Simulation summary

With r2SCAN+rVV10, we obtain for cubic SrHg(110) grown on trigonal Ta₂N(101̄0) a work of separation of 2.15 J/m², a shortest distance across of 2.68 Å and a contact potential of -1.27 eV.